Calculated properties

compound; symmetry; system; method; remark; result
Ti3Co5Al4; Pmm2; (010) plane strained biaxially by +3%; TASK; doubtful; net magnetic moment μ 0.2 μB/atom
galena (lead sulfide); Fm-3m; native Pb interstitial; DD-RSH-CAM; further charges may be stable; "(+2/+1) charge transition level above the VBM 0.57 eV; (+2/+1) charge transition level below the CBM 0.00 eV; (+1/0) charge transition level above the VBM 0.57 eV; (+1/0) charge transition level below the CBM 0.00 eV"
Ca3N2 (calcium nitride); R-3c; Co-on-Ca substitution, in the growth environment that most promotes this defect; r2SCAN with HSE06 band edges; -; "defect formation energy ΔHD,q (q = +3, EF = EV) -0.33 eV; defect formation energy ΔHD,q (q = +2, EF = EV) 0.07 eV; defect formation energy ΔHD,q (q = +1, EF = EV) 0.70 eV; defect formation energy ΔHD,q (q = 0, EF = EV) 1.75 eV; defect formation energy ΔHD,q (q = -1, EF = EV) 3.27 eV"
ordered Sr2MgW0.4Mo0.6O6; C2/m; -; r²SCAN; -; "electron effective mass me* along the b direction 0.92 m_0; electron effective mass along the a axis 1.0 m_0"